Calculated properties

Ge7C (space group Cm); GFN1-xTB (tight binding); cell volume V 339.6 Å³; number of formula units Z 2; volume per atom 21.23 Å³
AlIn5P5As (space group P3m1); DFT-r2SCAN; cell volume V (Z = 1) 303.2 Å³; volume per atom 25.27 Å³
Pt2CeSi2 (space group P4/nmm); DFT-PBEsol; cell volume V (Z = 2) 172.6 Å³; volume per atom 17.26 Å³
Ba3Co3TeO14P2 (space group P321); r2SCAN+U; cell volume V 332.8 Å³; number of atoms in the cell 23
GaNiMo6 (space group Pm-3); DFT (LDA); cell volume V 113.2 Å³; number of formula units Z 1
Au2Cu2Mo (space group P-3m1); DFT-HSE06; cell volume V 75.97 Å³; number of formula units Z 1
Ir2CoFe (space group P2/m); DFT-r2SCAN; cell volume V (4 atoms) 52.24 Å³
RhNaGe (space group Pnma); DFT-r2SCAN; cell volume V (Z = 4) 208.9 Å³
GaRuMnNb (space group F-43m); DFT (LDA); cell volume V 214.5 Å³; number of atoms in the cell 16; volume per atom 13.41 Å³
CuTi3N (space group Cmcm); DFT-r2SCAN; cell volume V 260.8 Å³; number of atoms in the cell 20; volume per atom 13.04 Å³
MnIn3Mg2S8 (space group R-3m); MS2; cell volume V (hexagonal axes) 906.6 Å³; number of formula units Z 3
InNaAg2I4 (space group P2/m); DFT-r2SCAN; cell volume V (8 atoms) 265.3 Å³
CsCl-type ZnSc; DFT (LDA); cell volume V (Z = 1) 34.47 Å³
K3O4F (space group I4/mmm); DFT-r2SCAN; cell volume V (Z = 2) 275.6 Å³
β-MgCl2; SevenNet-l3i5+D3(BJ) (machine-learned potential); cell volume V 64.95 Å³; number of formula units Z 1
TaKO3 (space group Pm-3m); RPBE; cell volume V (Z = 1) 66.70 Å³; volume per atom 13.34 Å³
NbTaZr2Ge2 (space group P-4m2); revTPSS; cell volume V (6 atoms) 110.6 Å³
CuYSi (space group P4/nmm); PET-OMat-S (machine-learned potential); cell volume V (6 atoms) 110.4 Å³
CdPbSe2 (space group P3m1); DFT-r2SCAN; cell volume V 402.5 Å³; number of formula units Z 3
CuZnBa2P2 (space group P-6m2); DFT (LDA); cell volume V 134.8 Å³; number of formula units Z 1
SnZnNa2S4 (space group I-4); DFT-r2SCAN; cell volume V (Z = 2) 392.3 Å³
MgAu3 (space group I4/mmm); EAM (force field); cell volume V (Z = 2) 140.8 Å³
PbLi2O2 (space group C2/c); DFT-PBE; cell volume V (Z = 4) 301.4 Å³
W8SiGe3 (space group P422); MACE-MPA-0 (machine-learned potential); cell volume V (12 atoms) 176.7 Å³; volume per atom 14.72 Å³
InLiS2 (space group R3m); PET-OMat-S (machine-learned potential); cell volume V (hexagonal axes, Z = 3) 281.3 Å³
Ga5P2As2Sb (space group R3m); DFT-HSE06; cell volume V (hexagonal axes) 690.6 Å³; number of atoms in the cell 30
AsNbO4 (space group P-4m2); SevenNet-0 (machine-learned potential); cell volume V (Z = 1) 69.26 Å³; volume per atom 11.54 Å³
GaTi2C MAX phase (space group P63/mmc); DFT-r2SCAN; cell volume V 108.9 Å³; number of atoms in the cell 8
WTi2Si2 (space group P4/mbm); revTPSS; cell volume V (10 atoms) 144.0 Å³; volume per atom 14.40 Å³
Ge (space group I4/mmm); PET-MAD-S 1.6 (machine-learned potential); cell volume V (8 atoms) 195.2 Å³; volume per atom 24.39 Å³
V4ZnC2P (space group P-6m2); DFT-HSE06; cell volume V 90.27 Å³; number of atoms in the cell 8; volume per atom 11.28 Å³
NiTi (space group P-6m2); DFT-PBEsol; cell volume V (2 atoms) 26.21 Å³